Simulation summary

Crystal & Space group & Theory & Result \\
\hline
ScZrSeS & #160 & r²SCAN & quadrupole coupling size (Zr) 5.01 MHz; highest NQR line (Zr) 1.50 MHz; field gradient Vzz (Se) 3.51 ×10²¹ V/m²; field gradient's asymmetry (Se) 0.00; field gradient Vzz (S) -0.87 ×10²¹ V/m²; field gradient's asymmetry (S) 0.00 \\
Cu2InAlSe4 & I-4 & r2SCAN, quasi-harmonic to first order & mean linear thermal expansion at 300 K by r2SCAN 9.1 10⁻⁶/K; mean linear thermal expansion from 300 to 1000 K by r2SCAN 9.6 10⁻⁶/K; mean Grüneisen parameter at 300 K by r2SCAN 1.05; thermal pressure coefficient at 300 K by r2SCAN 1.77 MPa/K; thermal expansion along a at 300 K by r2SCAN 9.8 10⁻⁶/K; thermal expansion along b at 300 K by r2SCAN 9.8 10⁻⁶/K \\
Y3PdAu2In3 & #189 & r²SCAN & plasma frequency 3.75 eV; rms Fermi velocity 5.31 ×10⁵ m/s; resistivity times mean free path 19.3 ×10⁻¹⁶ Ω m²; lowest plasma frequency 2.63 eV; highest plasma frequency 5.32 eV; resistivity times mean free path along best axis 9.76 ×10⁻¹⁶ Ω m² \\
Al5PAs2Sb2 & #119 & GGA-PBEsol & bulk modulus 66 GPa \\
Hf2Pd2Cu2InAl & #115 & r²SCAN & permittivity at 633 nm (ε1) -3.6; permittivity at 633 nm (ε2) 14 \\
YAlGeO5 & #15 & r²SCAN & electrons per atom (filled shells, Ge 4p) 1.0; band centre from the valence band top (filled shells, Ge 4p) -4.79 eV; electrons per atom (filled shells, O 2p) 5.0; band centre from the valence band top (filled shells, O 2p) -2.88 eV \\
Ti3N2 & #160 & GGA-PBEsol & volume 11.0 Å³/atom \\
AgAsS2O8 & R-3 & HSE06 & calculated band gap 4.91 eV \\